## cubic RhPdAgSn (F-43m)
r2SCAN results
energy above hull: 45 meV/atom
cohesive energy: 4.22 eV/atom
states at Fermi level: 0.57 per eV per atom
unenhanced Sommerfeld coefficient: 5.36 mJ/(mol K²)
density: 11.12 g/cm³
formation energy with spin-orbit coupling: -0.299 eV/atom

## rhombohedral PdAu2Zn2 (R-3m)
r2SCAN results
energy above hull: 16 meV/atom
cohesive energy: 3.11 eV/atom
states at Fermi level: 0.21 per eV per atom
unenhanced Sommerfeld coefficient: 2.45 mJ/(mol K²)
density: 13.57 g/cm³
formation energy with spin-orbit coupling: -0.336 eV/atom